| Crystal | Symmetry | Case | Functional | Result |
|---|---|---|---|---|
| Pb4Ge7C5 | #6 | pressure: 10 GPa | DFT-r2SCAN | longest distance from C to its first shell of neighbours 1.995 Å; change in volume -13.47 % |
| Zr3PbC | #63 | -1.6% equibiaxial strain in (010) | DFT-r2SCAN | longest distance from C to its first shell of neighbours 2.318 Å; strain normal to the (010) plane 2.753 % |
| C6H6In2F2O4 | #2 | pressure: 2 GPa | r2SCAN+D3(BJ) | longest distance from C to its first shell of neighbours 1.395 Å; change in volume -7.235 % |